Simulation summary

Formula; Symmetry; System; Method; Remark; Result
BaPdAl9; P63/mmc; -; r2SCAN; -; "ΔE_hull 7 meV per atom; crystal binding energy relative to isolated atoms 3.80 eV per atom; density of states at the Fermi energy 0.28 per eV per atom; bare linear specific-heat coefficient γb 7.3 mJ/(mol K²); ρ 3.83 g/cm^3"
Cr5Ge3C; P63/mcm; -; PBEsol+DMFT; -; electronic specific-heat coefficient γ 49.806 mJ/(mol K²)
Sr2CaSnN; P4/mmm; -; r2SCAN+rVV10; -; "ΔE_hull 28 meV per atom; crystal binding energy relative to isolated atoms 3.74 eV per atom; density of states at the Fermi energy 0.57 per eV per atom; bare linear specific-heat coefficient γb 6.70 mJ/(mol K²); ρ 4.35 g/cm^3; spin-orbit-corrected formation energy per atom -0.871 eV per atom"
Co3Si2; R-3m; -; PBEsol+DMFT; -; electronic specific-heat coefficient γ 24.905 mJ/(mol K²)
K2NiP2; Cmcm; -; r2SCAN; -; "isochoric molar heat capacity at 50 K 41.5 J/(mol K); isochoric molar heat capacity at 100 K 78.5 J/(mol K); isochoric molar heat capacity at 200 K 106.0 J/(mol K); isochoric molar heat capacity at 298 K 115.0 J/(mol K); isochoric molar heat capacity at 600 K 122.0 J/(mol K); isochoric molar heat capacity at 1000 K 124.0 J/(mol K)"
Ca2CuZnO4; P4/mmm; -; PBEsol+DMFT; doubtful: the run may have ended in a false, metastable or unconverged electronic or spin state; electronic specific-heat coefficient γ 6.816 mJ/(mol K²)
LaRu3B2; P6/mmm; -; r2SCAN; -; "Cp(300 K) 134.4 J/(mol K); specific heat (300 K) 0.289 kJ/(kg K); molar electronic heat capacity Ce 3.0 J/(mol K)"
Na2UBr6; P-3m1; -; r2SCAN+U; -; "vibrational entropy at 50 K 96.3 J/(mol K); vibrational entropy at 100 K 205.2 J/(mol K); vibrational entropy at 200 K 343.8 J/(mol K); vibrational entropy at 298 K 430.2 J/(mol K); vibrational entropy at 600 K 585.0 J/(mol K); vibrational entropy at 1000 K 699.3 J/(mol K)"
Hf2FeCo3; R-3m; -; r2SCAN; -; "ΔE_hull 71 meV per atom; crystal binding energy relative to isolated atoms 5.54 eV per atom; density of states at the Fermi energy 0.61 per eV per atom; bare linear specific-heat coefficient γb 8.70 mJ/(mol K²); ρ 11.75 g/cm^3; spin-orbit-corrected formation energy per atom -0.282 eV per atom"
Sc4PtCu2Zn; R-3m; -; r2SCAN; -; "ΔE_hull 0.0 meV per atom; crystal binding energy relative to isolated atoms 4.48 eV per atom; density of states at the Fermi energy 0.53 per eV per atom; bare linear specific-heat coefficient γb 10.00 mJ/(mol K²); ρ 6.72 g/cm^3; spin-orbit-corrected formation energy per atom -0.594 eV per atom"
Mo2IrCo5; Amm2; shear strain of +0.75% between the [010] and [100] directions; PBEsol+DMFT; -; electronic specific-heat coefficient γ 36.296 mJ/(mol K²)
Ti4Mn2In5; P2/m; -; r2SCAN; -; "crystal binding energy relative to isolated atoms 3.58 eV per atom; density of states at the Fermi energy 0.53 per eV per atom; bare linear specific-heat coefficient γb 13.6 mJ/(mol K²); ρ 6.99 g/cm^3"
W2MoCo3; Pmm2; at a pressure of 6 GPa; PBEsol+DMFT; -; electronic specific-heat coefficient γ 19.488 mJ/(mol K²)
CaMnPdAs2; I-4m2; -; r2SCAN; -; "ΔE_hull 88 meV per atom; crystal binding energy relative to isolated atoms 3.81 eV per atom; density of states at the Fermi energy 0.45 per eV per atom; bare linear specific-heat coefficient γb 5.30 mJ/(mol K²); ρ 6.06 g/cm^3"
ZrTiN2(001) slab; I41/amd; 4.4 Å thin film; PBEsol+DMFT; -; electronic specific-heat coefficient γ 5.640 mJ/(mol K²)
Ir5NiSe8; F-43m; -; PBEsol+DMFT; -; electronic specific-heat coefficient γ 22.81 mJ/(mol K²)
Ga2P3O9F3; P63/m; -; r2SCAN; -; "isochoric molar heat capacity at 50 K 48 J/(mol K); isochoric molar heat capacity at 100 K 119 J/(mol K); isochoric molar heat capacity at 200 K 216 J/(mol K); isochoric molar heat capacity at 298 K 277 J/(mol K); isochoric molar heat capacity at 600 K 364 J/(mol K); isochoric molar heat capacity at 1000 K 400 J/(mol K)"
SrYAg10; Pmmm; -; r2SCAN; -; "ΔE_hull 47 meV per atom; crystal binding energy relative to isolated atoms 3.02 eV per atom; density of states at the Fermi energy 0.51 per eV per atom; bare linear specific-heat coefficient γb 14.3 mJ/(mol K²); ρ 8.30 g/cm^3"
SrMoNiP2; I-4m2; (100) surface, 5.8 Å film; PBEsol+DMFT; -; electronic specific-heat coefficient γ 13.380 mJ/(mol K²)
Ho5Ir2O12; C2/m; -; r2SCAN; -; "ΔE_hull 13 meV per atom; density of states at the Fermi energy 0.24 per eV per atom; bare linear specific-heat coefficient γb 10.8 mJ/(mol K²); ρ 9.43 g/cm^3; non-4f contribution to the total magnetic moment 3 μB per formula unit; spin-orbit-corrected formation energy per atom -2.923 eV per atom"
Y2Ni6SiB; R-3m; -; r2SCAN; -; "ΔE_hull 55 meV per atom; crystal binding energy relative to isolated atoms 5.21 eV per atom; density of states at the Fermi energy 0.70 per eV per atom; bare linear specific-heat coefficient γb 16.6 mJ/(mol K²); ρ 6.85 g/cm^3"
Cr2CoPt9; P4/mmm; -; r2SCAN; -; "ΔE_hull 0.0 meV per atom; crystal binding energy relative to isolated atoms 5.50 eV per atom; density of states at the Fermi energy 1.06 per eV per atom; bare linear specific-heat coefficient γb 30.1 mJ/(mol K²); ρ 18 g/cm^3; spin-orbit-corrected formation energy per atom -0.252 eV per atom"
MnFeAlSi; Pmmm; -; r2SCAN; -; "ΔE_hull 46 meV per atom; crystal binding energy relative to isolated atoms 4.32 eV per atom; density of states at the Fermi energy 0.32 per eV per atom; bare linear specific-heat coefficient γb 2.96 mJ/(mol K²); ρ 5.58 g/cm^3"
Er6MnTe2; P-62m; -; r2SCAN+rVV10; -; "ΔE_hull 0.0 meV per atom; density of states at the Fermi energy 0.52 per eV per atom; bare linear specific-heat coefficient γb 10.98 mJ/(mol K²); ρ 9.34 g/cm^3; non-4f contribution to the total magnetic moment 0.92 μB per formula unit; spin-orbit-corrected formation energy per atom -0.719 eV per atom"